Task: estimate the r²SCAN+rVV10 result for GeSiS (space group C2/c, no. 15).
Answer: total magnetization 0.00 μB per formula unit

Q: What does r²SCAN+U give for Ni3CoO4 (space group Pm-3m)?
A: The net moment per formula unit is 0.00 μB.

Q: What does PBE+U give for Co₃KF₁₀ (space group Pma2, no. 28)?
A: The magnetic moment per formula unit is 0.00 μB.

Q: What does PBE0 give for nine-layer rhombohedral RuBaO₃?
A: The magnetic moment per formula unit is 0.67 μB.

Task: estimate the r2SCAN result for AgNaCl₂ (space group R3̄m, no. 166).
Answer: total spin moment 0.00 μB/formula unit

Task: estimate the r²SCAN+rVV10 result for ZnTlCl₃ (space group Cmcm, no. 63).
Answer: magnetic moment 0.00 μB per formula unit

Task: estimate the PBE result for zinc blende VN (remark: doubtful; other calculations of this phase find no net moment).
Answer: total magnetic moment per formula unit 0.98 μB

Task: estimate the r²SCAN+rVV10 result for Y2Zn3Si (space group P6/mmm).
Answer: total magnetic moment per formula unit 0.00 μB

Task: estimate the r2SCAN result for Na2(BF4)(BH4) (space group P1).
Answer: net moment per formula unit 0.00 μB

Task: estimate the PBE result for CdCN2 (space group R-3m).
Answer: total spin moment 0.00 μB per formula unit

Task: estimate the LDA result for SrPtZn (space group Pnma).
Answer: magnetic moment per formula unit 0.00 μB

Task: estimate the optB86b-vdW result for NH₄OF₅ (space group C2, no. 5).
Answer: net moment per formula unit 0.00 μB

Q: What does r2SCAN give for WCa₂H₇ (space group C2/m, no. 12)?
A: The total magnetic moment per formula unit is 1.0 μB.

Task: estimate the r²SCANh result for ReMo₇Mg₂₃AgN₃₂ (space group P1, no. 1).
Answer: magnetic moment 0.00 μB/formula unit

Q: What does PBE give for L12-ordered Ni₃Au (remark: another spin order may be lower)?
A: The net magnetic moment is 1.62 μB per formula unit.

Task: estimate the r2SCAN result for ZnNi₅Pt₆ (space group Immm, no. 71).
Answer: net moment per formula unit 6.46 μB

Task: estimate the r²SCAN+rVV10 result for Sn₇PbTe₈ (space group Pmmm, no. 47).
Answer: magnetic moment 0.00 μB/formula unit

Q: What does r2SCAN give for InRhTb (space group P6̄2m, no. 189) (remark: 4f moments left out)?
A: The total spin moment is 0.00 μB per formula unit.

Q: What does r²SCAN+rVV10 give for Ba2AuO2Br (space group Immm)?
A: The net magnetic moment is 0.00 μB/formula unit.

Task: estimate the r²SCAN+rVV10 result for KMgBi (space group P4/nmm).
Answer: net moment 0.00 μB/formula unit

Task: estimate the MS0 result for Fe₄ZrMg (space group F4̄3m, no. 216).
Answer: total magnetic moment 6.64 μB per formula unit

Task: estimate the r2SCAN result for Eu2RuRh4B4 (space group Fmmm).
Answer: net magnetic moment 13.11 μB/formula unit

Task: estimate the r2SCAN result for Sn₅Pd₆Ca₃ (space group Pmmn, no. 59).
Answer: net moment 0.00 μB/formula unit

Q: What does HSE06 give for Lu₄O₅F₂ (space group R3̄m, no. 166)?
A: The M_tot per f.u. is 0.00 Bohr magnetons.